Simulation summary

r2SCAN with HSE06 band edges gives a phosphorus-for-silicon substitution in monoclinic Ca₄Al₂Si₂O₁₁ in C2 an emission linewidth at room temperature for hole capture by the -3 charge state of 0.77 eV.

DFT (r2SCAN) predicts that tetragonal La₅Ga₃ in I4/mcm has a ⟨V_Bader⟩(La) of 28.5 Å3 and a ⟨V_Bader⟩(Ga) of 32.3 Å3.

DFT (r2SCAN) gives hexagonal YNiZn in P6̄2m a 400–700 nm absorption cross section per volume of a sphere in water in the small-particle limit of 17 μm²/μm³ and a 700–1350 nm absorption cross section per volume of a sphere in water in the small-particle limit of 5.5 μm²/μm³.

hybrid DFT (HSE06) gives Cs2CdFe3F12 in C2/m a calculated band-gap energy of 1.28 eV.

DFT (r2SCAN) predicts that tetragonal Cu₂HgO₄ in I4₁/amd has an electronic dielectric constant of 8.23, a refractive index n of 2.87, a Δn of 0.800, a sub-gap reflectivity R of 0.233, an electronic polarisability of 14.7 Å³ per formula unit and a largest ωLO among the polar modes of 671 cm⁻¹.

DFT (r2SCAN) predicts that InNbB2O6 in Pmn21 has a rate of change of the band gap with pressure of -65.8 meV/GPa, a calculated volume deformation potential of the band gap aV of 2.57 eV, a calculated logarithmic volume derivative of the minimum direct bandgap of 2.57 eV and an incompressibility K of 39.0 GPa.

r2SCAN+rVV10 predicts that monoclinic Ba₆PdP in C2/m has an average volume per atom of 52.1 Å^3/atom.

DFT (r2SCAN) gives tetragonal Pd₁₅ZnBi₄ in P4/mmm (remark: metallic, and in good metals electrons carry most of the heat) a Pugh's ductility index (B/G) of 3.70, a speed of sound (longitudinal) of 3.99 km/s, a sound velocity vT (shear mode) of 1.78 km/s, an average sound speed v_avg of 2.01 km/s, a Debye temperature of 234 K and a minimum lattice thermal conductivity of 0.64 W m-1 K-1.

DFT (r2SCAN) gives monoclinic NiGa₂S₄ in C2 a largest local spin moment inside an integration sphere of 1.38 μB.

DFT (r2SCAN) predicts that Ca4LaO5 in I4/m has a difference in %R between polarizations (λ = 633 nm) of 1 points, a mean interband contribution to Im ε between 800 and 2500 nm of 0.6, an average C_abs/V of a small sphere in water (λ = 700–1350 nm) of 43.3 μm² per μm³ and an average C_abs/V of a small sphere in water (λ = 400–700 nm) of 3.9 μm² per μm³.

DFT (r2SCAN) predicts that tetragonal Ba₂Au₄Zn₃Ge in P4̄m2 has a bare conduction-electron plasma energy Ep of 3.71 eV, a lowest bare plasma energy over all polarisations of 2.45 eV, a lowest plasmon frequency of 10.38 eV, a −ε′/ε″ (633 nm) of 0.73, a solar absorptance αs (opaque) of 33 % and a daylight transmittance of a 10 nm film of 25 %.

phonons alone in PBEsol, at 300 K predicts that tetragonal ScCoNiSi₃ in I4/mmm has an electron mean free path λ (300 K) of 4.9 nm.

r2SCAN+rVV10 gives hexagonal CsMgBr₃ in P6₃/mmc (T/K = 300) a κL ∥ a (within one 100 nm grain) of 0.42 W m-1 K-1, a b-axis lattice thermal conductivity of a single 100 nm grain of 0.42 W m-1 K-1 and a κL ∥ c (within one 100 nm grain) of 1.9 W m-1 K-1.

r2SCAN+rVV10 gives amorphous Ga5Hf5Te90 oxide (remark: a learned potential made the glass) a density of 5.670 g cm⁻³, an elastic modulus (E) of 48.808 GPa, a ⟨CN_cation⟩ of 4.167, an average distance between bonded atoms of 1.966 Å and a formation energy of -1.255 eV atom⁻¹.

DFT (r2SCAN) gives the 119Sn Mössbauer spectrum of tetragonal YGaSn₂ in I4/mmm a Sn isomer shift relative to CaSnO₃ or SnO₂ of 2.19 mm/s, a quadrupole splitting ΔEQ of Sn of 0.90 mm/s, an EFG tensor eigenvalue Vzz for Sn of -10.8 ×10²¹ V/m² and an EFG asymmetry parameter η at the Sn site of 0.00.

DFT (PBEsol) gives monoclinic Li₂Se₂AsPS₂ in Pm (m/n superlattice, m = 1, n = 1) a Voigt–Reuss–Hill shear modulus of 23.82 GPa, a Young's modulus (Voigt–Reuss–Hill average) of 58.72 GPa, a Poisson's ratio from the Hill-averaged bulk and shear moduli of 0.233, a polycrystalline longitudinal sound velocity of 4.291 km/s, a S-wave velocity of the polycrystalline material of 2.532 km/s and an elastic Debye temperature θD of 312.5 K.

PET-OMAD-S (machine-learned potential) predicts that tetragonal Sr₂Ag₂Pd₂ZnGe₃ in P4̄m2 (m/n superlattice, m = 1, n = 1) has a c44 of 34.38 GPa, a frequency of the highest optical mode at Γ in the computed cell of 212.9 cm⁻¹, a Poisson's ratio from the Hill-averaged bulk and shear moduli of 0.347, a polycrystalline longitudinal sound velocity of 3.992 km/s, a S-wave velocity of the polycrystalline material of 1.934 km/s and an elastic Debye temperature θD of 238.3 K.

DFT (r2SCAN) predicts that NaGeTaO5 in C2/c (at 300 K) has a κL ∥ a (within one 100 nm grain) of 2.0 W m-1 K-1, a b-axis lattice thermal conductivity of a single 100 nm grain of 1.6 W m-1 K-1 and a κL ∥ c (within one 100 nm grain) of 2.9 W m-1 K-1.

DFT (r2SCAN) predicts that monoclinic Sr₂MgIn₃ in Cm has a heat of formation of -0.52 eV atom⁻¹.

r2SCAN+U shifted to the HSE06 gap gives monoclinic Sr₂HfMoO₆ in P2₁/c a calculated excess of the optical onset over the energy gap of 0.32 eV, an optical absorption edge at 10 μm⁻¹ (direct transitions only) of 1.86 eV, a coefficient of direct absorption for 589 nm light of 2.6 per μm and a maximum theoretical PV efficiency for a 0.5-micrometer-thick absorber (direct absorption only) of 13.4 %.

r2SCAN + SOC gives trigonal Cu₂FeCrO₄ in P3̄m1 a spin magnetization of 0.26 T.

DFT (r2SCAN) gives monoclinic PaSbO₅ in C2/c a density of 7.25 g cm⁻³, a decomposition energy (negative if stable) of -70 meV atom⁻¹ and a cohesive energy per atom of 5.96 eV atom⁻¹.

hybrid DFT (HSE06) gives orthorhombic BeGeP₂ in Fdd2 a 50th-percentile optical transition energy of 5.712 eV.

hybrid DFT (HSE06) predicts that triclinic C₃₀H₃₄O₂ in P1̄ has a calculated minimum vertical gap between the valence and conduction bands of 4.07 eV and a calculated Eg^SOC of 4.01 eV.

DFT (r2SCAN) predicts that Co3Ga2Ge in Cmmm has an ε2^inter(0.5 eV) of 18, an ε2^inter(1 eV) of 6.0 and an ε2^inter(2 eV) of 15.

DFT (r2SCAN) gives YIn2F4 in I4/mmm a heat of formation of -2.97 eV atom⁻¹.

DFT (r2SCAN) gives TbTmCu2O2Se2 in P4mm (remark: 4f levels left out) an energy above the convex hull of 16 meV atom⁻¹ and a density of 8.30 g cm⁻³.

DFT (r2SCAN) gives tetragonal LaPd₂Ge₂ in P4/nmm a mean Bader effective charge QB of La of 1.61 e, a mean Bader effective charge QB of Pd of -0.73 e and a mean Bader effective charge QB of Ge of -0.07 e.

hybrid DFT (HSE06) predicts that a phosphorus-for-oxygen substitution in glassy O-Al-Hf (25 at.% Al and 12.5 at.% Hf, balance O) (remark: this method missed its lab check; a learned potential made the glass) has a 1σ site-to-site variation in the vertical trap level above EV, charge state change 0 to +1 of 0.42 eV, a 1σ site-to-site variation in the vertical trap level above EV, charge state change 0 to -1 of 0.30 eV and a 1σ site-to-site variation in the vertical trap level above EV, charge state change -1 to 0 of 0.24 eV.

DFT (r2SCAN) predicts that monoclinic Sr₃Mg₂Sn₄ in C2/m has an average volume per atom of 30.8 Å^3/atom.

DFT-LDA gives rhombohedral As₂O₃ in R3m (-3% strain along [11̄00], no Poisson relaxation) (remark: doubtful: it relaxed to a cell whose proportions differ from the given one's by over 8%) a me* of 0.85 m_e.

DFT (r2SCAN) gives SrZnAsF in P4/nmm a Fröhlich coupling constant α for electrons of 1.05, an electron polaron binding energy of 34 meV, an electron polaron effective mass of 0.30 m_e and an average LO phonon energy of 31 meV.